Simulation summary

CuFeYGe$_{2}$ (P2$_{1}$/m) | PBEsol (remark: the magnetic order is undecided) | total magnetic moment per formula unit: 0.00 μB
VCrRuGa (F-43m) | PBEsol (remark: doubtful) | total magnetic moment per formula unit: 1.90 μB
RuNbO4 (Cmmm) | LDA | total magnetic moment per formula unit: 0.00 μB
Y5Ni2Ga (I4/mcm) | r²SCAN | total magnetic moment per formula unit: 0.37 μB
PtScP (P6$_{3}$/mmc) | r²SCAN | total magnetic moment per formula unit: 0.00 μB
IrMn$_{3}$Hf$_{2}$ (R$\bar{3}$m) | r²SCAN (remark: the magnetic order is undecided) | total magnetic moment per formula unit: 0.00 μB
Co3B (I-42m) | HSE06 (remark: another spin order may be lower) | total magnetic moment per formula unit: 4.95 μB
RbV2F7 (Cmmm) | PBE+U | total magnetic moment per formula unit: 0.00 μB
Ir$_{2}$FeHf$_{3}$ (P4/mmm) | r²SCAN (remark: doubtful: the run may have ended in a false, metastable or unconverged electronic or spin state) | total magnetic moment per formula unit: 0.27 μB
NaC$_{3}$H$_{10}$P$_{2}$O$_{7}$N·H$_{2}$O (P$\bar{1}$) | r²SCAN+rVV10 | total magnetic moment per formula unit: 0.00 μB
Bi$_{3}$O$_{4}$I (P4/mmm) | r²SCAN+rVV10 | total magnetic moment per formula unit: 0.00 μB
Ga$_{2}$Pd$_{4}$Cr$_{4}$Si$_{5}$ (I4/mmm) | PBE (remark: another spin order may be lower) | total magnetic moment per formula unit: 9.55 μB